Computed values

GaTeSe2 (P1); r2SCAN+rVV10; elastic constant (C45) -2.4 GPa; elastic constant (C46) -2.1 GPa; elastic constant (C56) 2.1 GPa
RbCr5Se8 (C2/m); r²SCAN; elastic constant (C44) 32.3 GPa; elastic constant (C55) 26.1 GPa; elastic constant (C66) 34.2 GPa; elastic constant (C15) 3.9 GPa; elastic constant (C25) 5.8 GPa; elastic constant (C35) 12.0 GPa
C10H11FINO2 (P-1); r2SCAN+rVV10; elastic constant (C24) -0.8 GPa; elastic constant (C25) -1.8 GPa; elastic constant (C26) 0.7 GPa; elastic constant (C34) -4.6 GPa; elastic constant (C35) 4.8 GPa; elastic constant (C36) -5.9 GPa
Mg6ZrBi (Amm2); r²SCAN; elastic constant (C11) 82.5 GPa; elastic constant (C12) 45.9 GPa; elastic constant (C13) 26.8 GPa; elastic constant (C22) 58.5 GPa; elastic constant (C23) 38.3 GPa; elastic constant (C33) 76.3 GPa
Sn5La4Si2 (P2/m); r²SCAN; elastic constant (C44) 46.5 GPa; elastic constant (C55) 27.1 GPa; elastic constant (C66) 45.9 GPa; elastic constant (C15) 1.7 GPa; elastic constant (C25) 1.9 GPa; elastic constant (C35) 5.1 GPa
AgPtY2 (Amm2); r²SCAN; elastic constant (C11) 124 GPa; elastic constant (C12) 71.3 GPa; elastic constant (C13) 83.6 GPa; elastic constant (C22) 108 GPa; elastic constant (C23) 67.0 GPa; elastic constant (C33) 133 GPa
C16H18S2 (P-1); r2SCAN+rVV10; elastic constant (C45) -0.6 GPa; elastic constant (C46) 0.7 GPa; elastic constant (C56) -2.1 GPa
Sc3PdPt2In3 (P-62m); r²SCAN; elastic constant (C11) 188 GPa; elastic constant (C12) 100 GPa; elastic constant (C13) 97.3 GPa; elastic constant (C33) 119 GPa; elastic constant (C44) 55.8 GPa
ScFePt6 (P4/mmm); r²SCAN; elastic constant (C11) 323 GPa; elastic constant (C12) 184 GPa; elastic constant (C13) 188 GPa; elastic constant (C33) 327 GPa; elastic constant (C44) 126 GPa; elastic constant (C66) 119 GPa
SnInHf4 (Cmmm); r²SCAN (remark: elastically unstable); elastic constant (C44) 99.9 GPa; elastic constant (C55) -17.2 GPa; elastic constant (C66) 98.8 GPa
Zn6ZrSc (P-6m2); r²SCAN; elastic constant (C11) 126 GPa; elastic constant (C12) 106 GPa; elastic constant (C13) 60.4 GPa; elastic constant (C33) 198 GPa; elastic constant (C44) 47.1 GPa
AuTa2S4 (Imm2); r²SCAN; elastic constant (C44) 6.5 GPa; elastic constant (C55) 58.1 GPa; elastic constant (C66) 10.4 GPa